First-principles data

CaO(100)/AuBr(001) interface / r2SCAN+rVV10 with HSE06 band edges / ΔE_v (CaO relative to AuBr) 0.529 eV / ΔE_c (CaO relative to AuBr) 3.34 eV
Ga2AsP(100) [zincblende (110)]/KNO3(11-20) interface / r2SCAN+rVV10 with HSE06 band edges / ΔE_v (Ga2AsP relative to KNO3) 3.77 eV / ΔE_c (Ga2AsP relative to KNO3) 0.47 eV
I-42d AgAlS2(101) on I-42d CuAlSe2(101) / r2SCAN+rVV10 with dielectric-dependent hybrid r2SCAN band edges (remark: not checked against measurements) / ΔE_v (AgAlS2 relative to CuAlSe2) -1.27 eV / ΔE_c (AgAlS2 relative to CuAlSe2) -0.03 eV
As2S3(010)/Cu2ZnSiTe4(110) interface / r2SCAN+rVV10 with HSE06 band edges / ΔE_v (As2S3 relative to Cu2ZnSiTe4) -1.63 eV / ΔE_c (As2S3 relative to Cu2ZnSiTe4) 0.20 eV
P-4m2 CdZnTe2(100) [zincblende (110)] on Fd-3m Si(110) / r2SCAN+rVV10 with HSE06 band edges / ΔE_v (CdZnTe2 relative to Si) -0.514 eV / ΔE_c (CdZnTe2 relative to Si) -0.101 eV
Ca2Ge(011)/SrBi2O4(100) interface / r2SCAN+rVV10 with HSE06 band edges / ΔE_v (Ca2Ge relative to SrBi2O4) 3.43 eV / ΔE_c (Ca2Ge relative to SrBi2O4) 0.586 eV
CaWO4(001)/Sr2B2O5(001) interface / r2SCAN+rVV10 with HSE06 band edges / ΔE_v (CaWO4 relative to Sr2B2O5) -1.18 eV / ΔE_c (CaWO4 relative to Sr2B2O5) -1.77 eV
Ca3WO6(001)/AlP(110) interface / r2SCAN+rVV10 with HSE06 band edges / ΔE_v (Ca3WO6 relative to AlP) -2.16 eV / ΔE_c (Ca3WO6 relative to AlP) 0.20 eV
Nd2O2Te(103)/La2GeI2(0001) interface / r2SCAN+rVV10 with HSE06 band edges (remark: 4f levels left out) / ΔE_v (Nd2O2Te relative to La2GeI2) 0.39 eV / ΔE_c (Nd2O2Te relative to La2GeI2) 1.92 eV
I-42d AgInSe2(110) on P3221 SiO2(01-11), fit 2 / r2SCAN+rVV10 with HSE06 band edges / ΔE_v (AgInSe2 relative to SiO2) 3.20 eV / ΔE_c (AgInSe2 relative to SiO2) -3.78 eV
AlGaAs2(001) [zincblende (100)]/ZnCr2O4(100) interface / r2SCAN+rVV10 with HSE06 band edges / ΔE_v (AlGaAs2 relative to ZnCr2O4) 1.46 eV / ΔE_c (AlGaAs2 relative to ZnCr2O4) -1.05 eV
ScN(100)/ErAuSn(100) interface / r2SCAN+rVV10 with HSE06 band edges (remark: 4f levels left out) / ΔE_v (ScN relative to ErAuSn) -1.34 eV / ΔE_c (ScN relative to ErAuSn) -0.44 eV
SrTiN2(001)/Ge(110) interface, lattice match 2 / r2SCAN+rVV10 with HSE06 band edges / ΔE_v (SrTiN2 relative to Ge) -0.391 eV / ΔE_c (SrTiN2 relative to Ge) 0.855 eV
PbTi3O7(100)/CuGaSe2(110) interface / r2SCAN+rVV10 with HSE06 band edges / ΔE_v (PbTi3O7 relative to CuGaSe2) -1.27 eV / ΔE_c (PbTi3O7 relative to CuGaSe2) 0.654 eV
GaSb(110)/InS(010) interface / r2SCAN+rVV10 with HSE06 band edges / ΔE_v (GaSb relative to InS) 1.20 eV / ΔE_c (GaSb relative to InS) -0.08 eV
Pmn21 Cu3PSe4(010) on R-3 BaSnF6(11-20) / r2SCAN+rVV10 with HSE06 band edges / ΔE_v (Cu3PSe4 relative to BaSnF6) 5.75 eV / ΔE_c (Cu3PSe4 relative to BaSnF6) -0.931 eV